## RbNa2NbO4 [I-42m]
DFT-PBEsol results
Voigt–Reuss–Hill shear modulus: 18.41 GPa
polycrystalline Young's modulus (Hill): 47.87 GPa
elastic stiffness coefficient c11: 92.55 GPa
elastic stiffness coefficient c12: 26.22 GPa
elastic stiffness coefficient c13: 26.92 GPa

## TaNbAs4 [P2/m], 1 + 1 superlattice
MACE-MPA-0 (machine-learned potential) results
Voigt–Reuss–Hill shear modulus: 79.49 GPa
polycrystalline Young's modulus (Hill): 201.2 GPa
ν (Hill average): 0.266
polycrystalline longitudinal elastic wave velocity v_l: 5.336 km/s
isotropic aggregate V_S: 3.015 km/s
Debye characteristic temperature from elastic data: 379.9 K

## ordered Sr0.5Ca0.5Rh2Sn2 [Cmmm]
PET-MAD-S 1.6 (machine-learned potential) results
Voigt–Reuss–Hill shear modulus: 30.81 GPa
polycrystalline Young's modulus (Hill): 81.59 GPa
ω_max(Γ) of the simulation cell: 224.8 cm-1
formation energy referenced to the I4/mmm phases of SrRh2Sn2 and CaRh2Sn2: 2.256 meV/atom
ν (Hill average): 0.324
polycrystalline longitudinal elastic wave velocity v_l: 3.960 km/s

## inverse Heusler Mn2FeAl
MACE-MPA-0 (machine-learned potential) results
Voigt–Reuss–Hill shear modulus: 64.97 GPa
polycrystalline Young's modulus (Hill): 166.6 GPa
elastic stiffness coefficient c11: 166.6 GPa
elastic stiffness coefficient c12: 107.5 GPa
elastic stiffness coefficient c44: 109.3 GPa
ν (Hill average): 0.282

## BaZn2SiGe [Imm2]
PET-MAD-S 1.6 (machine-learned potential) results
Voigt–Reuss–Hill shear modulus: 32.99 GPa
polycrystalline Young's modulus (Hill): 82.58 GPa
ν (Hill average): 0.252
polycrystalline longitudinal elastic wave velocity v_l: 4.139 km/s
isotropic aggregate V_S: 2.385 km/s
Debye characteristic temperature from elastic data: 285.2 K

## LiSmTe2 [R-3m]
PET-OMat-S (machine-learned potential) results
Voigt–Reuss–Hill shear modulus: 17.09 GPa
polycrystalline Young's modulus (Hill): 43.33 GPa
elastic stiffness coefficient c11: 63.44 GPa
elastic stiffness coefficient c12: 19.23 GPa
elastic stiffness coefficient c13: 17.64 GPa
elastic stiffness coefficient c33: 46.83 GPa

## Zr4P [Pm-3m]
PET-OMat-S (machine-learned potential) results
Voigt–Reuss–Hill shear modulus: 41.82 GPa
polycrystalline Young's modulus (Hill): 110.2 GPa
elastic stiffness coefficient c11: 224.4 GPa
elastic stiffness coefficient c12: 38.60 GPa
elastic stiffness coefficient c44: 22.87 GPa
ν (Hill average): 0.317

## CaAlAsO [P6_3mc]
PET-MAD-S 1.6+D3(BJ) (machine-learned potential) results
Voigt–Reuss–Hill shear modulus: 48.00 GPa
polycrystalline Young's modulus (Hill): 119.0 GPa
elastic stiffness coefficient c11: 148.3 GPa
elastic stiffness coefficient c12: 48.62 GPa
elastic stiffness coefficient c13: 43.91 GPa
elastic stiffness coefficient c33: 120.9 GPa